Compound  Symmetry  Theory  Result
La2IrAgAu  No. 129  r2SCAN meta-GGA  energy above hull 46 meV/atom; cohesive energy 4.93 eV/atom; states at Fermi level 0.55 per eV per atom; unenhanced Sommerfeld coefficient 6.50 mJ/(mol K²); density 10.22 g/cm³; formation energy with spin-orbit coupling -0.656 eV/atom
Dy4PdGa12  Im-3m  r2SCAN meta-GGA  energy above hull 0.0 meV/atom; states at Fermi level 0.18 per eV per atom; unenhanced Sommerfeld coefficient 7.5 mJ/(mol K²); density 8.46 g/cm³
calcium dichromate (CaCr2O7)  No. 4  r2SCAN meta-GGA  vibrational entropy (50 K) 37 J/(mol K); vibrational entropy (100 K) 84 J/(mol K); vibrational entropy (200 K) 168 J/(mol K); vibrational entropy (298 K) 233 J/(mol K); vibrational entropy (600 K) 375 J/(mol K); vibrational entropy (1000 K) 493 J/(mol K)
In4C2SSe  No. 82  r2SCAN meta-GGA  lowest optical phonon at the zone centre (negative if imaginary) 67.84 cm⁻¹; mean linear thermal expansion coefficient at 300 K 5.676 10⁻⁶/K; mean Grüneisen parameter at 300 K 0.860; heat capacity at constant pressure at 300 K 171.20 J/(mol K); entropy at 298.15 K 238.56 J/(mol K)